First-principles data

Sc2Rh4GaSn (space group R-3m) was studied in r²SCAN, where its volume magnetization μ_0M equals 0.043 T and its spin polarization at E_F equals 40 %. NaCdZn2F8 (space group I-4) was studied in r²SCAN, where its volume magnetization μ_0M equals 0.079 T and its spin polarization at E_F equals -100 %.